Computed values

DyMg₂In₃ intermetallic (No. 65) by DFT (r2SCAN) (remark: 4f moments left out) -> net magnetic moment per f.u. 0.00 Bohr magnetons
Tb3H5Se2 (P63/mmc) by DFT (r2SCAN) (remark: 4f moments left out) -> total spin moment per formula unit 0.00 μB